1. rock-salt YbS [Fm-3m]: PBEsol, quasi-harmonic to first order, at constant pressure, with the electrons' part, if any heat capacity at constant pressure at 300 K by PBEsol 48.4 J/(mol K)